Computed values

r2SCAN run on rhombohedral Cr₅Ba₆SiO₁₆ [R3, No. 146] finished: unit cell volume (hexagonal axes) = 2426 Å³, number of atoms in the cell = 168, volume per atom = 14.44 Å³
r2SCAN run on Sc4Si3 [I-43d] finished: volume of the unit cell = 549.1 Å³, number of atoms in the cell = 28, volume per atom = 19.61 Å³
BEEF-vdW run on monoclinic LaSeO₃F [P2₁/m, No. 11] finished: unit cell volume = 242.6 Å³, number of formula units Z = 2
PBE run on InGa2Al2Sb5 [Cm] finished: unit cell volume = 625.9 Å³, number of formula units Z = 2
PBE+D3(BJ) run on 1T-HfS₂ finished: unit cell volume (Z = 1) = 64.58 Å³
r2SCAN run on rhombohedral BeRb₄AsP [R3m, No. 160] finished: cell volume V (hexagonal axes) = 786.0 Å³, number of atoms in the cell = 21
r2SCAN run on Ni9CdInSnN3 [R3m] finished: cell volume (hexagonal axes, Z = 3) = 522.9 Å³
r²SCAN+rVV10 run on orthorhombic Bi₂PbS₄ [Imma, No. 74] finished: unit cell volume (Z = 4) = 764.1 Å³, volume per atom = 27.29 Å³
r2SCAN run on Rb3BiF6 [I4/m] finished: volume of the conventional unit cell = 435.2 Å³, number of atoms in the cell = 20
r²SCAN+rVV10 run on monoclinic Bi₃Pt₂Fe₂Zr₄Sb [C2, No. 5] finished: unit cell volume (Z = 2) = 500.4 Å³
WC run on cubic InCu₄Ca [F4̄3m, No. 216] finished: volume of the conventional unit cell (Z = 4) = 365.7 Å³, volume per atom = 15.24 Å³
LDA run on L12 Ni3Sn [Pm-3m] finished: volume of the unit cell = 48.20 Å³, number of atoms in the cell = 4
HSE06 run on HgMg4Se4Te [Imm2] finished: volume of the unit cell (20 atoms) = 566.8 Å³
r²SCAN+rVV10 run on monoclinic Pb₂SrCs₂Se₄ [C2/m, No. 12] finished: volume of the conventional unit cell = 644.2 Å³, number of atoms in the cell = 18, volume per atom = 35.79 Å³
PBE0 run on columbite-type Nb₂MgO₆ finished: volume of the conventional unit cell = 406.8 Å³, number of formula units Z = 4
BEEF-vdW run on cubic Hg₃PbTe₄ [P4̄3m, No. 215] finished: volume of the unit cell (Z = 1) = 331.9 Å³, volume per atom = 41.49 Å³
HSE06 run on tetragonal MnK₂I₅Br [I4mm, No. 107] finished: unit cell volume = 705.0 Å³, number of atoms in the cell = 18, volume per atom = 39.17 Å³
r2SCAN run on triclinic V₄Al₂Mg₂LiRbSi₁₆O₄₈ [P1̄, No. 2] finished: unit cell volume = 962.7 Å³, number of formula units Z = 1
PET-OMat-S (machine-learned potential) run on tetragonal Al₂GaTlSb₄ [P4̄m2, No. 115] finished: volume of the unit cell (Z = 1) = 257.8 Å³
r2SCAN run on Sr2Au3Si [Pmm2] finished: cell volume V (Z = 1) = 148.7 Å³
r²SCAN+rVV10 run on tetragonal NbOBr₃ [P4̄2₁m, No. 113] finished: cell volume = 520.4 Å³, number of formula units Z = 4
SevenNet-0 (machine-learned potential) run on tetragonal Sr₆CTeCl₆ [P4/mmm, No. 123] finished: unit cell volume = 442.1 Å³, number of atoms in the cell = 14
r2SCAN run on tetragonal Zn₉Ni₂Th [I4₁/amd, No. 141] finished: volume of the unit cell = 707.5 Å³, number of atoms in the cell = 48, volume per atom = 14.74 Å³
r2SCAN run on trigonal IrRh₂Sc₃ [P3̄m1, No. 164] finished: conventional cell volume = 198.6 Å³, number of atoms in the cell = 12